DFT results

HfZrCu6 in R-3; r2SCAN; unit-cell volume (hexagonal axes, 24 atoms): 339.8 Å³
Li1 O1 Te1 Y1 in P3m1, No. 156; MACE-MPA-0 (machine-learned potential); unit-cell volume: 84.82 Å³; number of atoms in the cell: 4
Ta2Zr2C3Si in R3m; LDA; unit-cell volume (hexagonal axes, 24 atoms): 314.2 Å³
Nb1 P2 Ta1 in P3m1, No. 156; PBE; unit-cell volume: 78.24 Å³; number of formula units Z: 1
Li4Ni9O11 in R-3m; r²SCAN+U+rVV10; unit-cell volume (hexagonal axes, Z = 3): 630.0 Å³
Cu1 Se1 in C2/m, No. 12; LDA (remark: doubtful: it relaxed to a cell whose proportions differ from the given one's by over 8%); unit-cell volume: 124.6 Å³; number of formula units Z: 4; volume per atom: 15.58 Å³
Ba2 Rh1 Sn2 in C2/m, No. 12; r2SCAN; unit-cell volume: 640.4 Å³; number of atoms in the cell: 20; volume per atom: 32.02 Å³
Mo2 N2 Ru1 V1 in Amm2, No. 38; HSE06; unit-cell volume (12 atoms): 137.1 Å³